First-principles data

1. Ca2InN2 [C2/m]: r²SCAN mean Bader charge on calcium atoms 1.41 e, mean Bader charge on indium atoms 0.60 e, mean Bader charge on nitrogen atoms -1.71 e